Calculated properties

We ran r²SCAN, harmonic, at constant volume on Y7Sc4AlN12 [Pm] and found that its harmonic heat capacity at 298 K by r2SCAN is 478 J/(mol K). We ran r²SCAN, harmonic, at constant volume on CaZr5O11 [Cmcm] and found that its harmonic heat capacity at 298 K by r2SCAN is 330 J/(mol K). When Mg2NbN3 [P21/c] is calculated with r²SCAN, harmonic, at constant volume, the harmonic heat capacity at 298 K by r2SCAN is 109.2 J/(mol K). When Th2BI2 [R-3m] is calculated with r²SCAN+rVV10, harmonic, at constant volume, the harmonic heat capacity at 298 K by r2SCAN is 118.0 J/(mol K). We ran r²SCAN, harmonic, at constant volume on TiSn2O4 [P42/mbc] and found that its harmonic heat capacity at 298 K by r2SCAN is 141.4 J/(mol K). When CuAu-I ordered InGaAs2 [P-4m2] is calculated with r²SCAN+rVV10, harmonic, at constant volume, the harmonic heat capacity at 298 K by r2SCAN is 94.0 J/(mol K). We ran r²SCAN+rVV10, harmonic, at constant volume on Zn3BeTe4 [P-43m] and found that its harmonic heat capacity at 298 K by r2SCAN is 186.4 J/(mol K). When LaGa2 [P6/mmm] is calculated with r²SCAN, harmonic, at constant volume, the harmonic heat capacity at 298 K by r2SCAN is 72.0 J/(mol K). When Ba3Sr3Au4Al4O10 [R3] (element: Au) is calculated with r²SCAN, harmonic, at constant volume, the harmonic heat capacity at 298 K by r2SCAN is 487 J/(mol K). When Ba2ZrTaO6 [Fm-3m] is calculated with r²SCAN, harmonic, at constant volume, the harmonic heat capacity at 298 K by r2SCAN is 206 J/(mol K). When AlB2-type yttrium diboride (YB2) is calculated with r²SCAN, harmonic, at constant volume, the harmonic heat capacity at 298 K by r2SCAN is 53.7 J/(mol K). When Ta3AlB8 [P6/mmm] is calculated with r²SCAN, harmonic, at constant volume, the harmonic heat capacity at 298 K by r2SCAN is 192 J/(mol K). When Ca2Ga2S5 [Pbca] is calculated with r²SCAN, harmonic, at constant volume, the harmonic heat capacity at 298 K by r2SCAN is 203.4 J/(mol K). We ran r²SCAN, harmonic, at constant volume on GaAl2N3 [Cm] and found that its harmonic heat capacity at 298 K by r2SCAN is 94.2 J/(mol K). We ran r²SCAN, harmonic, at constant volume on La2AgPO2 [P6_3/mmc] and found that its harmonic heat capacity at 298 K by r2SCAN is 135.0 J/(mol K). When Ca2Pd4As3 [I-4m2] is calculated with r²SCAN, harmonic, at constant volume, the harmonic heat capacity at 298 K by r2SCAN is 214.2 J/(mol K). When Ca2Pd2In [C2/c] is calculated with r²SCAN, harmonic, at constant volume, the harmonic heat capacity at 298 K by r2SCAN is 120.5 J/(mol K). When Pr2ZnNiO6 [P2_1/c] (element: Ni) is calculated with r²SCAN, harmonic, at constant volume, the harmonic heat capacity at 298 K by r2SCAN is 198 J/(mol K). When epsilon-titanium dihydride (TiH2) is calculated with r²SCAN, harmonic, at constant volume, the harmonic heat capacity at 298 K by r2SCAN is 26.7 J/(mol K). When it is measured, the heat capacity is 30.3 J/(mol K) (298.15 K). When LuBi3O6 [R-3] is calculated with r²SCAN, harmonic, at constant volume, the harmonic heat capacity at 298 K by r2SCAN is 211 J/(mol K). When NiRu3Ga4 [Pmmm] is calculated with r²SCAN, harmonic, at constant volume, the harmonic heat capacity at 298 K by r2SCAN is 187.2 J/(mol K). We ran r²SCAN, harmonic, at constant volume on Ho3Cu4Ge4 [Immm] and found that its harmonic heat capacity at 298 K by r2SCAN is 262 J/(mol K). We ran r²SCAN+rVV10, harmonic, at constant volume on SrCu2O4 [I41/a] and found that its harmonic heat capacity at 298 K by r2SCAN is 133.0 J/(mol K). When Y5Ge3 [P6_3/mcm] is calculated with r²SCAN, harmonic, at constant volume, the harmonic heat capacity at 298 K by r2SCAN is 192.0 J/(mol K). When PdAl [P213] is calculated with r²SCAN, harmonic, at constant volume, the harmonic heat capacity at 298 K by r2SCAN is 45.4 J/(mol K). We ran r²SCAN, harmonic, at constant volume on FeAlSi [Fdd2] and found that its harmonic heat capacity at 298 K by r2SCAN is 63.6 J/(mol K). When Ra2ZrS4 [I4/mmm] is calculated with r²SCAN+rVV10, harmonic, at constant volume, the harmonic heat capacity at 298 K by r2SCAN is 163.8 J/(mol K). We ran r²SCAN, harmonic, at constant volume on A-type scandium(III) oxide (Sc2O3) and found that its harmonic heat capacity at 298 K by r2SCAN is 95.0 J/(mol K). In the lab, Sc2O3 (Mn2O3 type, Ia-3) shows a heat capacity of 94.2 J/(mol K) (298 K). When HT-clinoenstatite magnesium metasilicate (MgSiO3) is calculated with r²SCAN, harmonic, at constant volume, the harmonic heat capacity at 298 K by r2SCAN is 80.5 J/(mol K). In experiments on MgSiO3 (phase not stated), the heat capacity is 78.5 J/(mol K). When AgGaAl4S8 [F-43m] is calculated with r²SCAN, harmonic, at constant volume, the harmonic heat capacity at 298 K by r2SCAN is 304 J/(mol K). We ran r²SCAN, harmonic, at constant volume on aluminium arsenide (AlAs) and found that its harmonic heat capacity at 298 K by r2SCAN is 43.8 J/(mol K). In the lab, AlAs (F-43m) shows a heat capacity of 46 J/(mol K) (single crystal). We ran r²SCAN, harmonic, at constant volume on GaAsSe [Pm] and found that its harmonic heat capacity at 298 K by r2SCAN is 70.5 J/(mol K).